- tetragonal FeCr$_{3}$N$_{2}$ (space group P4/nmm, No. 129): DFT-r2SCAN unit cell volume (Z = 2) 121.2 Å³
- TaMo7 (space group Immm): EAM (force field) unit cell volume (16 atoms) 253.8 Å³
- BeAg2SiTe2Se2 (space group C2): DFT-HSE06 cell volume 402.3 Å³, number of formula units Z 2
- orthorhombic Mg$_{2}$ZnO$_{3}$ (space group Immm, No. 71): rigid-ion Morse (force field) volume of the unit cell 112.4 Å³, number of formula units Z 2
- orthorhombic RhO(OH) (space group Pmn2$_{1}$, No. 31): optB86b-vdW cell volume V (Z = 2) 66.32 Å³, volume per atom 8.290 Å³
- YAlO3 (space group R-3): MACE-MPA-0+D3(BJ) (machine-learned potential) cell volume (hexagonal axes) 340.1 Å³, number of formula units Z 6, volume per atom 11.34 Å³
- orthorhombic RhCu$_{2}$Al$_{4}$ (space group Cmmm, No. 65): MS0 unit cell volume 198.1 Å³, number of atoms in the cell 14
- monoclinic ZrTi$_{4}$MoO$_{13}$ (space group C2/m, No. 12): r²SCAN+rVV10 unit cell volume (Z = 4) 909.0 Å³
- InGa4AlAs6 (space group P3m1): DFT-r2SCAN volume of the conventional unit cell 284.3 Å³, number of formula units Z 1
- orthorhombic Fe$_{2}$TiO$_{5}$ (space group Cmc2$_{1}$, No. 36): rigid-ion Morse (force field) conventional cell volume (Z = 4) 353.6 Å³
- tetragonal MgTiRh (space group P4/nmm, No. 129): r²SCAN+rVV10 unit cell volume 96.48 Å³, number of formula units Z 2
- orthorhombic Sc(CN$_{2}$)Cl (space group Cmmm, No. 65): DFT-r2SCAN cell volume (Z = 4) 334.0 Å³, volume per atom 16.70 Å³
- monoclinic Ga$_{2}$Al$_{2}$BP$_{5}$ (space group Cm, No. 8): DFT-PBEsol cell volume V 365.9 Å³, number of atoms in the cell 20, volume per atom 18.30 Å³
- trigonal Cs$_{3}$Sb$_{2}$I$_{9}$ (space group P$\bar{3}$m1, No. 164): rev-vdW-DF2 unit cell volume 633.9 Å³, number of formula units Z 1
- orthorhombic Ti$_{2}$NbAl$_{3}$ (space group Cmmm, No. 65): PET-MAD-S 1.6 (machine-learned potential) volume of the unit cell (12 atoms) 195.3 Å³
- CaAs2 (space group P21/m): HISS cell volume V 138.6 Å³, number of formula units Z 2, volume per atom 23.11 Å³
- Li3LaPAs (space group P3m1): DFT-PBE cell volume V (Z = 1) 111.2 Å³, volume per atom 18.53 Å³
- L12 CoNi$_{3}$: DFT-r2SCAN unit cell volume 42.60 Å³, number of atoms in the cell 4
- tetragonal Ta$_{2}$W$_{2}$Co (space group I4/mmm, No. 139): DFT-HSE06 (remark: not the ground state) unit-cell volume (10 atoms) 159.0 Å³
- monoclinic CuInSn (space group C2/m, No. 12): DFT-r2SCAN unit cell volume 253.8 Å³, number of atoms in the cell 12
- tetragonal ordered ZrW$_{0.5}$Mo$_{0.5}$ (space group P4mm, No. 99): DFT-r2SCAN conventional cell volume 76.14 Å³, number of atoms in the cell 4, volume per atom 19.04 Å³
- tetragonal ZrNi$_{15}$Ge$_{4}$ (space group P4/mmm, No. 123): DFT-r2SCAN conventional cell volume (20 atoms) 227.6 Å³
- In6Al2P3As5 (space group R3m): DFT-PBEsol unit cell volume (hexagonal axes) 1237 Å³, number of atoms in the cell 48, volume per atom 25.77 Å³
- monoclinic TaSn$_{2}$S$_{3}$Te$_{2}$Se (space group Cm, No. 8): rev-vdW-DF2 unit cell volume (Z = 2) 472.8 Å³